* intermetallic NbSn2 (Fddd, No. 70): r2SCAN total magnetic moment 0.00 μB per formula unit
* scandium vanadium iodide (ScVI6) (P-31m, No. 162): r2SCAN (remark: another spin order may be lower) total moment μ_tot 2.0 μB per formula unit
* intermetallic Mn2Ir3Ni3 (P4mm, No. 99): PBEsol (remark: another spin order may be lower) total moment μ_tot 6.23 μB per formula unit
* CaLiMgN3Si (C2/m, No. 12): r2SCAN net magnetic moment 0.00 μB per formula unit